According to DFT (r2SCAN), Sc6Cu5Ag in Cmmm has a real part ε$_1$ of the complex permittivity for 633 nm light of -2.8 and an imaginary part of the dielectric function at 633 nm of 7.0.

According to DFT (r2SCAN), Y2Pt3CuGe4 in P-4m2 has a principal component of the electric field gradient at the yttrium site of 3.60 ×10²¹ V/m², an yttrium electric field gradient (EFG) asymmetry parameter of 0.23, a principal component of the electric field gradient at the copper site of 0.13 ×10²¹ V/m², a copper electric field gradient (EFG) asymmetry parameter of 0.00, a Cu quadrupolar coupling constant C$_Q$ (absolute value) of 0.676 MHz and a maximum copper nuclear quadrupole resonance (NQR) frequency of 0.338 MHz.

According to DFT (r2SCAN), In$_2$Cu$_2$Pd$_2$ZrHf in P$\bar{4}$m2 has a plasma frequency of 4.02 eV, an RMS Fermi velocity of 5.44 ×10⁵ m/s, a figure of merit ρ$_{0λ}$ of 17.3 ×10⁻¹⁶ Ω m², a lowest Drude plasma frequency of 3.95 eV, a Drude plasma energy (maximum over directions) of 4.05 eV and a product of bulk resistivity and mean free path (ρ$_{0λ}$) along the optimal axis of 17.1 ×10⁻¹⁶ Ω m².

At the r2SCAN+rVV10 level, H$_2$PoCl$_6$ in C2/c shows a hull distance of 7 meV per atom, an E$_{coh}$ of 2.45 eV atom⁻¹, a density ρ of 3.19 g/cm³ and a SOC-corrected formation energy of -0.724 eV atom⁻¹.

According to DFT (r2SCAN), Mg4ZrN4 in P-1 (at 600 K) has a frequency at 50% cumulative lattice thermal conductivity for 100 nm grains of 82 cm-1 and a frequency at 90% cumulative lattice thermal conductivity for 100 nm grains of 287 cm-1.

According to DFT (r2SCAN), W2Co9Ni in P4/mmm has a Fermi-level density of states g(E$_F$) in the presence of SOC of 0.73 per eV per atom and an E$_{coh}$ (SOC) of 4.98 eV atom⁻¹.

According to DFT (r2SCAN), the Ba-Mg-Ag-Zn compound Ba$_2$MgAgZn$_2$ in Ibam has a mean net atomic charge of Ba from Bader analysis of 1.05 e, a mean net atomic charge of Mg from Bader analysis of 1.19 e, a mean net atomic charge of Ag from Bader analysis of -0.73 e and a mean net atomic charge of Zn from Bader analysis of -1.28 e.

According to DFT (r2SCAN), the barium indium oxide Ba$_2$In$_2$O$_5$ in I$\bar{4}$2m has a K/G of 2.88, a longitudinal elastic wave velocity (v$_l$) of 4.80 km s⁻¹, a v$_t$ of 2.34 km s⁻¹, a Debye-averaged speed of sound of 2.63 km s⁻¹, a Debye temperature of 302 K and a minimum phonon thermal conductivity of 0.79 W/m·K.

At the PBE0 level, the F$_{O}$-Mg$_{Ga}$ complex in β-Ga$_2$O$_3$ shows a (+/0) CTL above the VBM of 0.87 eV.

At the DFT (r2SCAN) level, the Sc-Ir-In compound Sc$_{12}$IrIn$_3$ in P4/mmm shows a plasma frequency of 1.82 eV, an RMS Fermi velocity of 1.93 ×10⁵ m/s, a figure of merit ρ$_{0λ}$ of 31.6 ×10⁻¹⁶ Ω m², a lowest Drude plasma frequency of 1.56 eV, a Drude plasma energy (maximum over directions) of 1.94 eV and a product of bulk resistivity and mean free path (ρ$_{0λ}$) along the optimal axis of 27.5 ×10⁻¹⁶ Ω m².

At the r2SCAN+U shifted to the HSE06 gap level, the bismuth zinc chromium oxide Bi$_2$ZnCrO$_6$ in Cm shows a theoretical onset–gap separation (E$_{onset}$ − E$_{gap}$) of 0.06 eV, an absorption threshold for vertical transitions at α = 10 μm⁻¹ of 3.00 eV, a coefficient of direct absorption for 589 nm light of 0.00 per μm and an ideal solar cell efficiency η (thickness L = 0.5 μm, direct absorption) of 10.0 %.

At the r2SCAN+rVV10 level, GaSiSb in P$\bar{4}$2m shows a total magnetic moment per atom of 0.00 μ_B/atom.

At the r2SCAN+U level, CuIrAsO6 in C2/c shows a Curie-Weiss temperature θ$_{CW}$ of -47 K.

According to vdW-DF-C09, the tantalum iridium silicide TaIrSi in F$\bar{4}$3m (uniaxial strain ∥ [111]: -1.5%) has a theoretical direct gap E$_g$,dir of 1.272 eV.

According to DFT (r2SCAN), Y4Pt3Ag in Pm (remark: metallic, and in good metals electrons carry most of the heat) has a K/G of 3.15, a longitudinal elastic wave velocity (v$_l$) of 3.82 km s⁻¹, a v$_t$ of 1.81 km s⁻¹, a Debye-averaged speed of sound of 2.03 km s⁻¹, a Debye temperature of 214 K and a minimum phonon thermal conductivity of 0.52 W/m·K.

At the SG4 level, the lanthanum yttrium oxide LaY$_3$O$_6$ in R3 shows a theoretical VBM–CBM gap of 4.13 eV.